Calculated properties

crystal; functional; unit cell volume (Z = 1) [Å³]; volume per atom [Å³]
hexagonal lanthanum oxide; MACE-MPA-0+D3(BJ) (machine-learned potential); 80.51; 16.10